r²SCAN predicts that cubic copper germanide in Pm-3m has a volume of the conventional unit cell of 49.57 Å³ and a number of formula units Z of 1.
r2SCANh gives scheelite-type samarium arsenate a volume of the conventional unit cell (Z = 4) of 294.8 Å³.
r2SCAN+rVV10 gives rhombohedral zinc tin arsenide in R3m a volume of the conventional unit cell (hexagonal axes) of 299.5 Å³ and a number of atoms in the cell of 12.
MACE-MPA-0 (machine-learned potential) predicts that NiAl3 in I4/mmm has a volume of the conventional unit cell (8 atoms) of 111.6 Å³ and a volume per atom of 13.95 Å³.
PET-OMAD-S (machine-learned potential) predicts that monoclinic Al6N3PAs2 in Cm has a volume of the conventional unit cell (24 atoms) of 366.7 Å³ and a volume per atom of 15.28 Å³.
SCAN gives δ-Er2S3 in P21/m a volume of the conventional unit cell (30 atoms) of 684.3 Å³.
r²SCAN gives monoclinic Ag5Pt13Mg2 in C2/m a volume of the conventional unit cell (Z = 2) of 626.8 Å³ and a volume per atom of 15.67 Å³.
MACE-MPA-0 (machine-learned potential) gives orthorhombic ZnCo2ZrHf in Imm2 a volume of the conventional unit cell (Z = 2) of 157.1 Å³ and a volume per atom of 15.71 Å³.
HSE gives cubic CrLaF6 in Fm-3m a volume of the conventional unit cell of 607.3 Å³ and a number of atoms in the cell of 32.
r²SCAN gives triclinic Nb2GdO6 in P-1 a volume of the conventional unit cell of 248.2 Å³ and a number of atoms in the cell of 18.
r²SCAN predicts that cubic ZnPdRhCo in F-43m has a volume of the conventional unit cell of 215.4 Å³ and a number of atoms in the cell of 16.
GGA-PBE gives tetragonal Ga2InP3 in I-4m2 a volume of the conventional unit cell of 274.6 Å³ and a number of atoms in the cell of 12.
r²SCAN gives tetragonal AgBPbO4 in I-4 a volume of the conventional unit cell of 195.2 Å³ and a number of formula units Z of 2.
r²SCAN predicts that tetragonal BiAlPd6 in P4/mmm has a volume of the conventional unit cell of 126.6 Å³ and a number of atoms in the cell of 8.
DFT-LDA predicts that trigonal Hg8S7Se in P3m1 has a volume of the conventional unit cell (16 atoms) of 401.7 Å³.
r²SCAN gives Hf2ON2 in C2/m a volume of the conventional unit cell of 355.5 Å³, a number of atoms in the cell of 30 and a volume per atom of 11.85 Å³.
r2SCAN+U predicts that SrMn4F12 in Im-3m has a volume of the conventional unit cell of 512.4 Å³ and a number of atoms in the cell of 34.
PET-OMAD-S (machine-learned potential) gives trigonal AlInSb2 in P3m1 a volume of the conventional unit cell (4 atoms) of 126.9 Å³.
HSE gives YbPdAg4 in F-43m a volume of the conventional unit cell (24 atoms) of 474.7 Å³.
DFT-LDA gives trigonal Zn2HgS3 in P3m1 a volume of the conventional unit cell (Z = 1) of 122.5 Å³.
optB88-vdW predicts that hexagonal PdLaSi in P-6m2 has a volume of the conventional unit cell (Z = 1) of 67.68 Å³ and a volume per atom of 22.56 Å³.
r2SCAN+rVV10 gives monoclinic InPb5Cs6Br18 in P21 a volume of the conventional unit cell of 2320 Å³ and a number of atoms in the cell of 60.
GGA-PBEsol predicts that tetragonal tin dioxide in I4/mmm has a volume of the conventional unit cell of 706.6 Å³ and a number of atoms in the cell of 24.
r²SCAN predicts that orthorhombic Th3GeC in Cmcm has a volume of the conventional unit cell (20 atoms) of 489.2 Å³.
r2SCAN+U predicts that monoclinic V2O3F in Pc has a volume of the conventional unit cell of 115.4 Å³ and a number of atoms in the cell of 12.
r²SCAN predicts that tetragonal ZnLi2GeS4 in I-4 has a volume of the conventional unit cell of 319.5 Å³, a number of atoms in the cell of 16 and a volume per atom of 19.97 Å³.
DFT-LDA gives CsK4 in C2/m a volume of the conventional unit cell of 699.6 Å³ and a number of formula units Z of 2.
PBE+D3(BJ) predicts that monoclinic bismuth monoselenide in P21/c has a volume of the conventional unit cell (Z = 4) of 236.8 Å³.
PET-OMAD-S (machine-learned potential) gives CdZnSe2 in P3m1 a volume of the conventional unit cell (4 atoms) of 100.8 Å³.
GGA-PBEsol predicts that tetragonal VCs2Br4I2 in I4/mmm has a volume of the conventional unit cell of 625.9 Å³ and a number of formula units Z of 2.
r²SCAN gives hexagonal GaCuHf4C2 in P-6m2 a volume of the conventional unit cell of 126.1 Å³, a number of atoms in the cell of 8 and a volume per atom of 15.76 Å³.
r²SCAN gives Lu2Cu2SrPbS6 in Amm2 a volume of the conventional unit cell of 504.3 Å³ and a number of atoms in the cell of 24.